[r2SCAN+rVV10] monoclinic C17H16O3 (space group P21): theoretical band gap = 2.36 eV
[r2SCAN meta-GGA] monoclinic Sc6As2S (space group C2/m), (110) slab, 14.1 Å slab: theoretical band gap = 0.00 eV
[r2SCANh] AgZn2GaSe4 (space group I-42m): theoretical band gap = 1.88 eV
[HSE06 hybrid DFT] cubic AgYbFr2Br6 (space group Fm-3m): theoretical band gap = 2.03 eV
[r2SCAN+rVV10] rhombohedral GaScLi2Br6 (space group R3): theoretical band gap = 2.45 eV
[HSE06 hybrid DFT] orthorhombic PtLaMg2 (space group Cmcm), (010) slab, 15.5 Å slab: theoretical band gap = 0.00 eV
[LC-ωPBE] beta-zirconium molybdate, -2.25% strain along [001], no Poisson relaxation: theoretical band gap = 9.83 eV
[DD-RSH-CAM] Rb2HfCl4Br2 (space group I4/m): theoretical band gap = 6.82 eV